First-principles data

Cu2ZnO3 (space group Pmmn), (100) surface, 7.8 Å film | MACE-MPA-0 (machine-learned potential) | γ$_{surf}$ 0.75 J m⁻²
hexagonal H$_{7}$Mg$_{3}$Re(11$\bar{2}$0) surface (space group P6$_{3}$/mmc), top layer a half layer of H, then Mg$_{3}$ReH$_{3}$ | r2SCAN | γ$_{surf}$ 0.60 J m⁻²